{"compound": "Al4HfSc", "space_group": "F-43m", "method": "r2SCAN meta-GGA", "total magnetic moment per formula unit [μB]": 0.00}
{"compound": "GaVMg14", "space_group": "Amm2", "method": "r2SCAN meta-GGA", "remark": "other calculations of this phase find no net moment", "magnetic moment [μB/formula unit]": 3.54}
{"compound": "Al4Ga2Ag3", "space_group": "P-3m1", "method": "r2SCAN meta-GGA", "magnetic moment [μB/formula unit]": 0.00}
{"compound": "VMg4N4", "space_group": "P-43m", "method": "optB88-vdW", "remark": "another spin order may be lower", "magnetic moment [μB/formula unit]": 1.00}
{"compound": "MgTeO3", "space_group": "Pnma", "method": "GGA-PBEsol", "net moment [μB/formula unit]": 0.00}
{"compound": "Cu4Pd5Mn", "space_group": "P4/mmm", "method": "r2SCAN meta-GGA", "net moment [μB/formula unit]": 0.00}
{"compound": "MnNi3K2F12", "space_group": "R-3m", "method": "r2SCAN meta-GGA", "remark": "another spin order may be lower", "net moment [μB per formula unit]": 9.0}
{"compound": "Mo2SrO4", "space_group": "I4_1/amd", "method": "r2SCAN0", "total magnetic moment [μB per formula unit]": 0.00}
{"compound": "IrRhYSi2", "space_group": "P4/nmm", "method": "GGA-PBE", "net moment per formula unit [μB]": 0.00}
{"compound": "U8ThO18", "space_group": "P-1", "method": "r2SCAN+U", "magnetic moment per formula unit [μB]": 0.00}
{"compound": "Rh16Mg32Ca11Na", "space_group": "P4mm", "method": "r2SCAN meta-GGA", "magnetic moment per formula unit [μB]": 0.00}
{"compound": "ZnMo2N", "space_group": "P-6m2", "method": "r2SCAN meta-GGA", "net magnetic moment [μB/formula unit]": 0.00}